Computed values

Calculations on Li on Zn's site in Ba2ZnSb2 [Ibam] (in the growth that favours it most) with r2SCAN+rVV10 with HSE06 band edges yield a formation energy (E_F = E_g/2) of -0.05 eV.
With DFT (r2SCAN), we obtain for Co2WGa [P4/mmm, no. 123] a partial DOS of Co 3d states at E_F per eV and Co atom of 0.33, a partial DOS of W 5d states at E_F per eV and W atom of 0.43, a partial DOS of Ga 4s states at E_F per eV and Ga atom of 0.014 and a partial DOS of Ga 4p states at E_F per eV and Ga atom of 0.069.
With r2SCAN with HSE06's shift, we obtain for amorphous silicon strontium boron oxide (Si0.51Sr0.27B0.22O1.62) (remark: a learned potential made the glass) a calculated Tauc bandgap E_g of 6.580 eV and a refractive index at 633 nm of 1.555.
With DFT (r2SCAN), we obtain for La4CuGe8 [Pmm2] an interband ε_2 at 3 eV of 12 and an interband ε_2 at 5 eV of 9.6.
With DFT (LDA), we obtain for an ultrathin sheet of Ti2Sn3SSe9 [Cm, no. 8] (layer count 2) a DOS near E_F (about ±0.2 eV) of 0.253 states/eV per atom.
With AMSET without the carriers' screening of phonons (r2SCAN's bands fitted to HSE06's, with spin-orbit coupling), we obtain for ordered CuTe0.5Se1.5 [Cc, no. 9] a hole mobility at 600 K (AMSET) of 23 cm²/Vs, a peak thermoelectric power factor (PF) for holes calculated with AMSET at 600 K of 23.7 μW/(cm K²), a p-type Seebeck coefficient S (10¹⁹ cm⁻³, 600 K, AMSET) of 458 uV/K, a p-type zT_max at 600 K for an assumed κ_lat of 0.92, a second-best-axis μ_p at 600 K computed with AMSET of 26 cm²/Vs and a 1/τ_POP (holes, pure crystal, 600 K) of 61.7 per ps.
With derived from HSE06, and from the study of self-trapping (r2SCAN, with the carrier's self-interaction removed), with any spin-orbit correction, we obtain for Rb3SiH3S2 [I4cm] a calculated band gap (including any spin-orbit correction) minus the self-trapped hole level depth of 2.60 eV.
Calculations on NbAgAu4 [P4/mmm] with DFT (r2SCAN) yield a cell volume per atom of 17.5 Å^3/atom.